Task: estimate the r2SCAN with HSE06 band edges result for Nd on Na's site in Rb2NaAl6F21 in C2 (remark: further charges may be stable; By its imaginary polar vibration the perfect crystal would distort at 0 K, and these numbers are for the undistorted form).
Answer: zero-phonon line for hole capture in charge state +1 7.79 eV, Franck–Condon shift for hole capture at charge +1 1.48 eV, average phonon energy ⟨ħω⟩ for hole trapping at a defect of charge +1 60 meV, S (Huang–Rhys, lower bound) for h⁺ capture at q = +1 24.8, classical hole capture barrier (q = +1) 6.71 eV and vertical emission energy for radiative hole capture by the +1 state 6.31 eV